Formula  Space group  Method  σ_abs/V for a small spherical nanoparticle in water at λ = 400–700 nm [μm²/μm³]  σ_abs/V for a small spherical nanoparticle in water at λ = 700–1350 nm [μm²/μm³]
HfNi2Pd  P4/mmm, #123  r2SCAN  7.7  1.4
Pd4SnB  Cmc21  r2SCAN  22  5.6
Ca4BiAsN  I4mm, #107  r²SCAN+rVV10  1.7  20
MgAu6In  Amm2, #38  r2SCAN  25  1.5
AgSb4Se7  P-3m1, #164  r²SCAN+rVV10  6.8  2.3
Sr2PtAg2  Cmcm, #63  r2SCAN  26  9.8
TaRu2Rh  P4/mmm, #123  r2SCAN  8.0  4.2
CaZn2Al6  P4/mmm, #123  r2SCAN  6.4  2.2
molybdenum (Mo)  Pm-3n, #223  r2SCAN  9.3  2.5
Sc3RuAl3Ge2  P-62m, #189  r2SCAN  9.3  3.8
CuGaAl  P4/nmm, #129  r2SCAN  10  4.2
Ba2In2SnBi4  C2/m  r²SCAN+rVV10  13  4.7
CaNiIn2  Cmcm, #63  r2SCAN  16  7.0
Hf6Ge2B  P-62m, #189  r2SCAN  15  4.2
Ca2Ir3Ge  R-3m  r2SCAN  19  3.6
ZrVSi  P4/nmm, #129  r2SCAN  14  4.4
Sn4TeSe4  I4/m  r²SCAN+rVV10  10  7.9
LuZrSb  I4/mmm, #139  r2SCAN  15  8.2
MgRh  C2/m, #12  r2SCAN  16  4.1
Nb2V2C3  C2/m, #12  r2SCAN  13  4.9
ScPt4In3  I4/mmm  r2SCAN  23  4.1
Zr10Sn3Bi3  P-62m, #189  r2SCAN  15  5.2
PdTi6N4  Cmcm  r2SCAN  19  5.1
BaRhPdAs2  I-4m2, #119  r2SCAN  22  12